Ba$_{3}$Fe$_{3}$N$_{5}$ (space group P$\bar{1}$, No. 2) was studied in r2SCAN, where its bulk modulus equals 76 GPa.
UPd5Ag2 (space group I4/mmm) was studied in r2SCAN, where its bulk modulus equals 144 GPa.
Within r2SCAN, CI$_{2}$La$_{4}$Os (space group P$\bar{3}$m1, No. 164) is found to have a bulk modulus of 50 GPa.
Within r2SCAN, Ta6Cr7 (space group R-3m) is found to have a bulk modulus of 243 GPa.
Within r²SCAN+rVV10, AlGaMnS$_{4}$ (space group P3m1, No. 156) is found to have a bulk modulus of 43 GPa.
Within r²SCAN+D4, SSiTe (space group P2$_{1}$/c, No. 14) is found to have a bulk modulus of 17 GPa.
Rh2O3(II)-type Fe$_{2}$O$_{3}$ (space group Pbcn, No. 60) was studied in r²SCAN+U, where its bulk modulus equals 215 GPa. Experiment gives Fe2O3 (corundum, R-3c) a bulk modulus of 206.6 GPa.
Within r2SCAN, Ba2DySbO6 (space group Fm-3m) is found to have a bulk modulus of 147 GPa.
Al$_{15}$HfTb$_{4}$ (space group R$\bar{3}$m, No. 166) was studied in r2SCAN, where its bulk modulus equals 87 GPa.
Within r²SCAN+rVV10, (CH$_{6}$N$_{3}$)(C$_{3}$H$_{2}$O$_{5}$N$_{5}$)·H$_{2}$O (space group P$\bar{1}$, No. 2) is found to have a bulk modulus of 26 GPa.
Cr$_{2}$GaO$_{6}$V (space group R3, No. 146) was studied in r²SCAN+U, where its bulk modulus equals 233 GPa.
Ni$_{3}$P (space group I$\bar{4}$, No. 82) was studied in r2SCAN, where its bulk modulus equals 221 GPa. In the lab, Ni3P (I-4) shows a bulk modulus of 195 GPa (schreibersite, 298 K, isothermal, third-order Birch-Murnaghan fit, powder and single-crystal data, synchrotron XRD compression).